DFT results

With r2SCAN, we obtain for AlFe₄CuS₈ [F4̄3m] a volume of the conventional unit cell of 993.4 Å³ and a number of atoms in the cell of 56.
With r2SCAN, we obtain for ordered Mg₀.₈Zn₀.₂O [C2/m] a volume of the conventional unit cell of 187.6 Å³ and a number of atoms in the cell of 20.
Calculations on VAg₃S₃Te [R3m] with HSE06 yield a volume of the conventional unit cell (hexagonal axes, 24 atoms) of 691.9 Å³.
Calculations on CrPb₁₅Te₁₆ [Im3̄m] with HSE06 yield a volume of the conventional unit cell of 2173 Å³ and a number of formula units Z of 2.
Calculations on Cd₅S₄Te [I4̄m2] with Stillinger-Weber (force field) yield a volume of the conventional unit cell of 529.4 Å³ and a number of formula units Z of 2.
With r2SCAN, we obtain for IrRhZr₂GeTe [Pmm2] a volume of the conventional unit cell (6 atoms) of 120.4 Å³ and a volume per atom of 20.06 Å³.
With PET-OMat-S (machine-learned potential), we obtain for Co₆Rh [C2/m] a volume of the conventional unit cell (14 atoms) of 160.1 Å³.
With r2SCAN+rVV10, we obtain for Zn(CN)(NH₂) [Pmc2₁] a volume of the conventional unit cell (12 atoms) of 137.0 Å³.
With HSE06, we obtain for BaCaCu4Si4 [Cmmm] a volume of the conventional unit cell of 354.9 Å³, a number of atoms in the cell of 20 and a volume per atom of 17.74 Å³.
Calculations on NiSrBaF₆ [P3m1] with SCAN+rVV10 yield a volume of the conventional unit cell of 119.1 Å³, a number of atoms in the cell of 9 and a volume per atom of 13.23 Å³.
With r2SCAN+rVV10, we obtain for MnTe2 [R-3m] a volume of the conventional unit cell (hexagonal axes) of 480.9 Å³, a number of atoms in the cell of 18 and a volume per atom of 26.71 Å³.
With r2SCAN+U+rVV10, we obtain for V₄Li₂O₁₁ [C2/m] a volume of the conventional unit cell of 1052 Å³ and a number of atoms in the cell of 68.
Calculations on Ga₅Y₃ [Fdd2] with PBE yield a volume of the conventional unit cell of 1444 Å³ and a number of atoms in the cell of 64.
With r2SCAN, we obtain for Ru₂LiCsO₈ [C2/m] a volume of the conventional unit cell (24 atoms) of 419.3 Å³.
With N12, we obtain for Sc2In3YN6 [P3m1] a volume of the conventional unit cell of 146.6 Å³ and a number of formula units Z of 1.
With r2SCAN, we obtain for Co₉Mn₇B₄ [Cmmm] a volume of the conventional unit cell of 414.0 Å³ and a number of formula units Z of 2.
Calculations on gamma-CuTi-type AgZr with r2SCAN yield a volume of the conventional unit cell of 80.06 Å³ and a number of formula units Z of 2.
Calculations on YBiB₂O₆ [R3̄] with r2SCAN yield a volume of the conventional unit cell (hexagonal axes, Z = 3) of 373.2 Å³.
Calculations on InTi₂ [Cmcm] with HISS+SOC yield a volume of the conventional unit cell (Z = 4) of 216.7 Å³.
Calculations on CuSi [Immm] with r2SCAN+rVV10 yield a volume of the conventional unit cell of 109.6 Å³, a number of formula units Z of 4 and a volume per atom of 13.70 Å³.
With PBEsol, we obtain for AuBa₂N [R3̄m] a volume of the conventional unit cell (hexagonal axes, 12 atoms) of 325.6 Å³ and a volume per atom of 27.13 Å³.
Calculations on Ga₃In₃Sb₅As [Cm] with PET-MAD-S 1.6 (machine-learned potential) yield a volume of the conventional unit cell (Z = 2) of 739.4 Å³.
Calculations on C8H8BrNO2 [P21] with r2SCAN+rVV10 yield a volume of the conventional unit cell of 404.4 Å³, a number of atoms in the cell of 40 and a volume per atom of 10.11 Å³.
Calculations on HCl [Cmc2₁] with rev-vdW-DF2 yield a volume of the conventional unit cell of 150.1 Å³, a number of atoms in the cell of 8 and a volume per atom of 18.76 Å³.
With PBEsol, we obtain for tetragonal U₃Si a volume of the conventional unit cell of 294.2 Å³, a number of atoms in the cell of 16 and a volume per atom of 18.39 Å³.
With LDA, we obtain for Au5Ge [P-1] a volume of the conventional unit cell of 100.5 Å³ and a number of atoms in the cell of 6.
Calculations on Pb₃InPd₂ [Fmm2] with LDA yield a volume of the conventional unit cell of 516.3 Å³ and a number of formula units Z of 4.
Calculations on AuNi₄Hf [F4̄3m] with r2SCAN yield a volume of the conventional unit cell (Z = 4) of 307.9 Å³.
Calculations on AgLiCl₂ [P4/mmm] with PBEsol yield a volume of the conventional unit cell (4 atoms) of 70.83 Å³ and a volume per atom of 17.71 Å³.
Calculations on La2CoIr3 [R-3m] with r2SCAN+rVV10 yield a volume of the conventional unit cell (hexagonal axes, Z = 3) of 324.4 Å³.
With PET-OMAD-S (machine-learned potential), we obtain for GaTi₃Zr₃Hf [P3m1] a volume of the conventional unit cell (Z = 2) of 304.9 Å³.
Calculations on Zr₃Hf₃C [P1] with r2SCAN yield a volume of the conventional unit cell (Z = 1) of 144.9 Å³.